Calculated properties

1. Mg4RhAg3 (No. 123): r2SCAN+rVV10 cell volume (8 atoms) 135.3 Å³
2. AgMg3Se4 (Pm-3m): r2SCAN+rVV10 cell volume 162.4 Å³, number of formula units Z 1
3. Ru2Si (P63/mmc): PET-OMat-S (machine-learned potential) cell volume 80.43 Å³, number of formula units Z 2
4. TaMo (Cmmm): PET-OMAD-S (machine-learned potential) cell volume (Z = 2) 65.45 Å³
5. Rb2Mn2CrS4 (No. 72): r²SCAN cell volume (Z = 4) 876.6 Å³
6. monoclinic Y2WO6: r2SCAN+rVV10 cell volume (Z = 4) 443.5 Å³
7. TaPd2P2 (P-3m1): MS-B86bl cell volume 77.83 Å³, number of atoms in the cell 5
8. ZnAl2Se4 (I-4): PET-OMAD-S (machine-learned potential) cell volume (14 atoms) 329.4 Å³
9. wurtzite SnC (No. 186): PET-OMat-S (machine-learned potential) cell volume (4 atoms) 65.55 Å³
10. ScCuAg (No. 129): r²SCAN cell volume (Z = 2) 100.4 Å³
11. RbLi2Br3 (No. 71): vdW-DF-cx cell volume 334.9 Å³, number of atoms in the cell 12
12. IrCoNiSi6 (No. 107): BLYP cell volume 266.2 Å³, number of atoms in the cell 18
13. Pt5HgSe (No. 123): r2SCAN+rVV10 cell volume 116.6 Å³, number of formula units Z 1, volume per atom 16.66 Å³
14. CuPS (Pnma): r²SCAN cell volume 207.6 Å³, number of atoms in the cell 12, volume per atom 17.30 Å³
15. AgCd2GaO4 (No. 39): SevenNet-0 (machine-learned potential) cell volume 500.7 Å³, number of formula units Z 4
16. TiCo2Si (Fm-3m): GGA-PBEsol cell volume 183.1 Å³, number of atoms in the cell 16